Computed values

| Crystal | Symmetry | Method | Result |
|---|---|---|---|
| GaOF | Pmn21 | r2SCAN meta-GGA | cell volume (Z = 2) 63.18 Å³ |
| zirconium niobium nitride ZrNbN2 | P4/mmm | PET-MAD-S 1.6 (machine-learned potential) | cell volume (Z = 1) 45.97 Å³ |
| Ba2TiSnO6 | P4/mmm | rVV10 | cell volume (10 atoms) 139.0 Å³ |
| TlScO2 | Pmn21 | r2SCAN meta-GGA | cell volume (Z = 2) 132.2 Å³ |
| Pb5Se4Te | C2/m | PET-OMat-S (machine-learned potential) | cell volume (20 atoms) 621.0 Å³ |
| ω-Ta | P6/mmm | PET-OMat-S (machine-learned potential) | cell volume (3 atoms) 55.97 Å³; volume per atom 18.66 Å³ |
| Bi3Br2ISr6 | C2/m | r2SCAN meta-GGA | cell volume (24 atoms) 940.9 Å³ |
| C32H30Mn2N2O10 | P-1 | r2SCAN+rVV10 | cell volume 707.6 Å³; number of atoms in the cell 76; volume per atom 9.310 Å³ |
| rubidium potassium gold oxide RbK2AuO | P4/mmm | DFT (PBEsol) | cell volume (5 atoms) 147.1 Å³ |
| HfMoGe | Pnma | r2SCAN meta-GGA | cell volume 204.8 Å³; number of formula units Z 4 |
| Ga2AlBN4 | Cm | PET-MAD-S 1.6 (machine-learned potential) | cell volume (16 atoms) 154.8 Å³ |
| cubic OSZr | - | r2SCAN+rVV10 | cell volume 185.8 Å³; number of formula units Z 4; volume per atom 15.48 Å³ |
| Ag2GeS3 | Cmc21 | r2SCANh | cell volume 536.6 Å³; number of atoms in the cell 24; volume per atom 22.36 Å³ |
| cadmium zinc selenide CdZn2Se3 | P3m1 | PET-MAD-S 1.6 (machine-learned potential) | cell volume 296.5 Å³; number of formula units Z 2; volume per atom 24.70 Å³ |
| C | R-3m | optB88-vdW | cell volume (hexagonal axes) 106.5 Å³; number of atoms in the cell 12 |
| SSeTi2 | Pmm2 | GFN1-xTB (tight binding) | cell volume (4 atoms) 68.64 Å³ |
| sodium lithium fluoride Na3Li2F5 | R-3m | DFT (PBEsol) | cell volume (hexagonal axes) 318.0 Å³; number of formula units Z 3 |
| TiAg | Pm-3m | HSE06 hybrid DFT | cell volume (2 atoms) 35.39 Å³ |
| lead zinc selenide PbZn2Se3 | Immm | DFT-LDA | cell volume (12 atoms) 258.9 Å³ |
| hafnium nickel phosphide HfNi2P2 | P-3m1 | DFT (PBEsol) | cell volume 69.26 Å³; number of formula units Z 1; volume per atom 13.85 Å³ |
| Rb2U3O10 | I4/mmm | r2SCAN+U | cell volume (Z = 2) 460.5 Å³ |
| AlBiO6RuTi | R3 | DFT (PBE) | cell volume (hexagonal axes) 343.0 Å³; number of atoms in the cell 30 |
| V2AlC MAX phase | P63/mmc | r2SCAN meta-GGA | cell volume (Z = 2) 94.61 Å³ |
| 3R-AgGaO2 | - | r2SCAN meta-GGA | cell volume (hexagonal axes) 143.6 Å³; number of formula units Z 3 |
| C7Ge4Si | P3m1 | r2SCAN+SOC | cell volume (12 atoms) 135.5 Å³ |
| barium gadolinium protactinium oxide Ba2GdPaO6 | C2/m | r2SCAN meta-GGA | cell volume 340.4 Å³; number of atoms in the cell 20 |
| gold bromide AuBr3 | P-1 | HSE06+D3 | cell volume (8 atoms) 265.1 Å³; volume per atom 33.14 Å³ |
| K2Y2UTe6 | C2/m | r2SCAN+rVV10 | cell volume (22 atoms) 830.7 Å³ |
| Ge3SiO8 | R-3 | SevenNet-l3i5 (machine-learned potential) | cell volume (hexagonal axes, 36 atoms) 309.6 Å³; volume per atom 8.599 Å³ |
| SbScSe3 | P21/m | DFT-LDA | cell volume 249.9 Å³; number of atoms in the cell 10; volume per atom 24.99 Å³ |
| WS2 | P63mc | rev-vdW-DF2 | cell volume (Z = 2) 106.1 Å³ |
| C2GeSi3 | P3m1 | rev-vdW-DF2 | cell volume (12 atoms) 167.8 Å³; volume per atom 13.99 Å³ |